First-principles data

crystal & space group & case & experimental value & theory & remark & result \\
\hline
Ag$_{3}$CmF$_{7}$ & Cm, no. 8 & - & - & DFT (r2SCAN) & - & formation energy with spin-orbit coupling -2.259 eV/atom; states at Fermi level with spin-orbit coupling 0.55 per eV per atom \\
tetragonal CsAuI3 perovskite & I4/mmm & - & optical gap = 1.31 eV (distorted perovskite, optical reflectivity) & hybrid DFT (HSE06) & - & computed least direct gap 1.40 eV \\
Ta-Co-Cu compound TaCo$_{2}$Cu & P4/mmm, no. 123 & - & - & DFT (r2SCAN) & - & energy of formation -0.01 eV per atom \\
V4NiRh4 & I4/mmm & - & - & DFT (r2SCAN) & - & log moment slope with log volume 12.6; hydrostatic bulk modulus 215 GPa \\
zirconium vanadium silicide (Zr$_{2}$VSi$_{2}$) & P4/mbm, no. 127 & - & - & DFT (r2SCAN) & - & mean spins with what they induce (V) 1.15 μB \\
LaAl0.75Sc0.25O3/YInO3 on SrTiO3(001) & - & - & - & a dielectric-dependent hybrid+SOC & this method failed a lab check: barrier for electrons & electron barrier from the first layer into the second -1.038 eV \\
V5Mn4Fe2 & I4/mmm & (103) surface & - & DFT (r2SCAN) & - & surface energy 2.49 J/m² \\
lithium gold sulfide (LiAuS) & Fddd, no. 70 & (010) surface, top layer S, then half a layer of Li and 2 Au & - & DFT (r2SCAN) & - & surface energy 0.47 J/m² \\
PdSiP & C2/m, no. 12 & - & - & DFT (r2SCAN) & - & field gradient Vzz (Si) -4.02 ×10²¹ V/m²; field gradient's asymmetry (Si) 0.66; field gradient Vzz (P) -2.95 ×10²¹ V/m²; field gradient's asymmetry (P) 0.86 \\
titanium vanadium chloride (TiVCl$_{6}$) & P$\bar{3}$1m, no. 162 & - & - & r2SCAN+SOC & - & magnetic anisotropy energy 0.036 meV per magnetic atom \\
Ba3Y & Cmmm & - & - & hybrid DFT (HSE06) & - & lowest optical phonon at the zone centre (negative if imaginary) 20.85 cm⁻¹ \\
Ba2InNbO6 & Fm-3m & - & - & DFT (r2SCAN) & - & electron self-trapping energy 0.54 eV; depth of the self-trapped electron's level 1.41 eV \\
TlFe$_{3}$(SO$_{4}$)$_{2}$(OH)$_{6}$ & R$\bar{3}$m, no. 166 & temperature: 300 K & - & r2SCAN+U & - & cubic forces at classical thermal displacements percent of harmonic 16; four phonon percent of heat carrying phonons scattering 19; tunnelling percent of conductivity 27 \\
cesium molybdenum oxide (Cs$_{2}$Mo$_{7}$O$_{22}$) & C2/c, no. 15 & - & - & DFT (r2SCAN) & - & field gradient Vzz (Cs) 3.12 ×10²¹ V/m²; field gradient's asymmetry (Cs) 0.29; quadrupole coupling size (Cs) 0.259 MHz; highest NQR line (Cs) 0.055 MHz \\
yttrium scandium nitride (YScN$_{2}$) & P4/mmm, no. 123 & n-type carriers & - & r2SCAN+SOC & The undoped crystal's own electrons and holes change the coefficient by 10 μV/K or more up to 10¹⁸ per cm³ at 600 K and up to 10¹⁹ at 900 K, and the second set's often at heavier doping and lower temperature too. Those values hang on the gap, and on giving electrons and holes the same relaxation time. r2SCAN usually makes a gap too narrow. HSE06 gives these bands a gap of 0.97 eV & Seebeck coefficient at 600 K (doping 1e+18 per cm³) -319 μV/K; Seebeck coefficient at 600 K (doping 1e+19 per cm³) -336 μV/K; Seebeck coefficient at 600 K (doping 1e+20 per cm³) -160 μV/K; Seebeck coefficient at 600 K (doping 1e+21 per cm³) -48 μV/K \\
MnP-type palladium monogermanide & - & temperature: 300 K & - & DFT (r2SCAN) & metallic, and in good metals electrons carry most of the heat; the lattice part leaves out scattering by electrons, so may be too high & electronic thermal conductivity by Wiedemann Franz at 300 K 48 W/(m K); lattice thermal conductivity 3.8 W/(m K); isotopically pure lattice thermal conductivity 3.9 W/(m K); lattice thermal conductivity in 100 nm grains 2.7 W/(m K); lattice thermal diffusivity 1.6 mm²/s; isochoric heat capacity 2.45 MJ/(m³ K); heat capacity weighted anharmonic linewidth percent of frequency 1.9 \\
thallium neptunium plutonium selenide (Tl$_{3}$Np$_{2}$PuSe$_{6}$) & C2/m, no. 12 & - & - & r2SCAN+rVV10 & - & mean electron mass 5.50 electron masses \\
rubidium strontium uranium oxide (RbSrUO$_{4}$) & I4mm, no. 107 & - & - & r2SCAN+U & - & energy above hull 60 meV/atom; density 6.30 g/cm³ \\
W$_{3}$SSe$_{5}$ & P3m1, no. 156 & - & - & rVV10 & - & elastic constant C33 50.46 GPa; elastic constant C44 9.73 GPa; Poisson's ratio (Hill average) 0.268 \\
rubidium lutetium beryllium fluoride (RbLuBeF$_{6}$) & P2$_{1}$/m, no. 11 & - & - & hybrid DFT (HSE06) & - & computed band gap 9.62 eV \\
Sr4Fe3RuO12 & P4/mmm & - & - & r2SCAN+U & - & field gradient Vzz (Sr) -0.94 ×10²¹ V/m²; field gradient's asymmetry (Sr) 0.78; quadrupole coupling size (Sr) 6.96 MHz; highest NQR line (Sr) 1.10 MHz; field gradient Vzz (Ru) 1.61 ×10²¹ V/m²; field gradient's asymmetry (Ru) 0.00 \\
BiNb on amorphous HfO2 & - & - & - & r2SCAN with HSE06 band edges & a learned potential made the glass; doubtful & hole barrier 3.50 eV \\
bismuth cobalt rhodium oxide (BiCoRhO$_{6}$) & P312, no. 149 & - & - & r2SCAN+U & - & nearest neighbours (Co–O) 1.88 Å; nearest neighbours (Rh–O) 1.94 Å; nearest neighbours (Bi–O) 2.24 Å \\
barium metasilicate & R$\bar{3}$m, no. 166 & $\mathrm{O_{i}}$ defect & - & hybrid DFT (HSE06) & further charges may be stable & transition level above valence band (0/-2) 2.39 eV; transition level below conduction band (0/-2) 2.92 eV \\
amorphous B45Si32Zr23 oxynitride with 20% N & - & - & - & r2SCAN+rVV10 & a learned potential made the glass & harmonic heat capacity (500 K) 0.838 J/(g K); harmonic heat capacity (600 K) 0.896 J/(g K) \\
calcium zinc molybdenum oxide (Ca$_{7}$ZnMo$_{8}$O$_{32}$) & P1, no. 1 & - & - & DFT (r2SCAN) & - & bulk modulus 75 GPa \\
Sb$_{4}$SiS$_{7}$ & P$\bar{3}$m1, no. 164 & - & - & the Bethe-Salpeter equation for an X-ray absorption spectrum (on r2SCAN's bands) & - & cross-section at the first peak of the S K edge by the Bethe-Salpeter equation 0.47 Mb \\
triclinic ruthenium tetraphosphide & - & $\mathrm{O_{P}}$ defect, crystallographic site 2i, (x, y, z) = (0.27, 0.43, 0.45) & - & r2SCAN with HSE06 band edges & - & zero phonon line (hole capture at charge 0) 1.07 eV; relaxation energy (hole capture at charge 0) 0.08 eV; emission peak if radiative (hole capture at charge 0) 0.99 eV; emission width at 300 K (hole capture at charge 0) 0.15 eV \\
Hf$_{2}$SnS$_{2}$Se$_{4}$ & P3m1, no. 156 & $\mathrm{P_{Se}}$ defect (site 2 of 4), 1-in-16 replacement & - & rVV10 & doubtful: the moment doesn't fit the electron count, so bands are partly filled on this k-mesh & net spin moment of the cell 0.554 μB; largest spin moment on one atom 0.080 μB \\
Ba-La-Ni compound BaLaNi$_{10}$ & Pmmm, no. 47 & - & - & DFT (r2SCAN) & - & states at the Fermi level 0.71 per eV per atom \\
Nowotny–Juza LiCdAs & - & - & - & DFT (r2SCAN) & - & bulk modulus 52 GPa \\
wurtzite CdTe & P63mc & electrons & - & PBEsol on HSE06 bands+SOC & - & drift mobility at 300 K 1500 cm²/(V s); weighted mobility at 300 K 48 cm²/(V s); diffusion coefficient at 300 K 39 cm²/s; momentum relaxation time at 300 K 92 fs; acoustic branches share of resistance to nearest 5 percent 0.00; conductivity mass at 300 K 0.11 m_e \\